Computed values

Calculations on trigonal Pd$_{2}$ScLaGe$_{2}$ (P$\bar{3}$m1) with r2SCAN meta-GGA yield a 5d-projected local density of states at the Fermi level per eV per lanthanum atom of 0.50, a 4f-projected local density of states at the Fermi level per eV per lanthanum atom of 0.072, a 3d-projected local density of states at the Fermi level per eV per scandium atom of 0.34, a 4d-projected local density of states at the Fermi level per eV per palladium atom of 0.19, a 4s-projected local density of states at the Fermi level per eV per germanium atom of 0.011 and a 4p-projected local density of states at the Fermi level per eV per germanium atom of 0.35.
With r2SCAN meta-GGA, we obtain for orthorhombic Ru$_{2}$Sr$_{2}$GeN (Immm) a DOS at the Fermi level of 0.46 per eV per atom.
Calculations on hexagonal Al$_{3}$CoLu$_{2}$ (P6$_{3}$/mmc) with r2SCAN meta-GGA (remark: metallic, and in good metals electrons carry most of the heat) yield a bulk-to-shear modulus ratio of 1.32, a v$_{l}$ of 5.04 km/s, a shear sound velocity of 3.09 km/s, a Debye-averaged speed of sound of 3.41 km/s, a Debye temperature of 390 K and a lower limit of lattice thermal conductivity of 0.92 W m-1 K-1.
With r2SCAN+rVV10, we obtain for monoclinic TlRbPSe$_{4}$ (P2$_{1}$/m) a nearest-neighbour bond length d(P–Se) of 2.17 angstrom, a nearest-neighbour bond length d(Tl–Se) of 3.29 angstrom and a nearest-neighbour bond length d(Rb–Se) of 3.37 angstrom.
With HSE06 hybrid DFT, we obtain for monoclinic Ag$_{2}$RbCs$_{3}$Sb$_{2}$ (Pm) a calculated E$_{gap}$ of 1.69 eV.
With r2SCAN+rVV10, we obtain for Rb4KCuSb2 (R-3m) a ΔE$_{f}$ of -0.45 eV per atom.
Calculations on rhombohedral Zn$_{8}$AuSc$_{3}$ (R3m) with r2SCAN meta-GGA yield a Re(ε) at 633 nm of -7.7 and an imaginary part of the dielectric function at 633 nm of 20.
Calculations on orthorhombic YBO$_{2}$Se (Cmc2$_{1}$) with r2SCAN meta-GGA yield a m$_{h}$* along c of 0.41 m_0 and a hole effective mass along a of 0.79 m_0.
Calculations on cubic LiBC$_{4}$N$_{4}$ (P$\bar{4}$3m) with HSE06 hybrid DFT yield a calculated minimum direct band gap of 8.13 eV and a calculated electronic band gap E$_{g}$ with SOC included of 8.02 eV.
With r2SCAN+D3(BJ)-ATM, we obtain for a 2D slab of tetragonal OsO$_{2}$Cl$_{2}$ (I4/mmm) (2L) (remark: doubtful) a magnetic moment per atom of 0.23 Bohr magnetons per atom.
With r2SCAN+rVV10 shifted to the HSE06 gap, we obtain for monoclinic C$_{9}$H$_{13}$NO$_{4}$ (P2$_{1}$) a long-wavelength limit of the optical refractive index n$_{∞}$ of 1.59, a high-frequency dielectric constant ε$_{∞}$ of 2.52, an optical constant n at 589 nm of 1.60, a zero-frequency electronic birefringence Δn(0) of 0.132, an optical anisotropy Δn (589 nm) of 0.147 and an Abbe's number of 49.
Calculations on 1T-HfS$_{2}$ (P$\bar{3}$m1) (at a temperature of 300 K) with r2SCAN+rVV10 yield a median speed of heat-carrying phonons along the highest-κ direction of 2.5 km/s and a median phonon scattering time for heat-carrying modes in the direction of best heat conduction of 24 ps.